First-principles data

At the vdW-DF-cx level, AgCuSb in No. 129 shows a cell volume V (6 atoms) of 112.4 Å³ and a volume per atom of 18.73 Å³.
According to r2SCAN+rVV10, BiSnTe3 in No. 11 has a volume of the conventional unit cell (10 atoms) of 333.6 Å³.
At the HISS level, In2LuS2Te2 in No. 8 shows a unit cell volume (Z = 2) of 398.6 Å³.
According to HSE12s, Cu3Au-type Pt3Sn has a cell volume V (4 atoms) of 64.30 Å³.
According to GGA-PBEsol, CuIrS2 in No. 166 has a unit cell volume (hexagonal axes) of 217.5 Å³, a number of formula units Z of 3 and a volume per atom of 18.12 Å³.
At the GGA-PBE level, CaSe3Zn2 in No. 36 shows a unit-cell volume of 646.8 Å³ and a number of formula units Z of 4.
At the HSE level, Al3As4B2Sb in No. 160 shows a volume of the conventional unit cell (hexagonal axes) of 606.7 Å³, a number of atoms in the cell of 30 and a volume per atom of 20.22 Å³.
According to r²SCAN, NdPtSb in No. 216 has a conventional cell volume (12 atoms) of 304.9 Å³.
At the GGA-PBE level, C2LuNb in No. 166 shows a unit cell volume (hexagonal axes, 12 atoms) of 150.5 Å³.
According to r²SCAN, Al2Au7Mg in No. 139 has a unit cell volume (Z = 2) of 359.2 Å³.
At the MACE-MPA-0 (machine-learned potential) level, AuC2K in No. 12 shows a cell volume (Z = 2) of 195.1 Å³.
According to r²SCAN, Ge2Mn3Sn in No. 191 has a unit cell volume of 102.5 Å³ and a number of formula units Z of 1.